{"formula": "hexagonal MoAs (molybdenum arsenide)", "sg": "P6_3/mmc", "xc": "PET-OMat-S (machine-learned potential)", "unit cell volume (8 atoms) [Å³]": 130.6}
{"formula": "hexagonal intermetallic Sc3Cu2Hg4", "sg": "P-6", "xc": "r²SCAN", "unit cell volume (Z = 1) [Å³]": 171.4}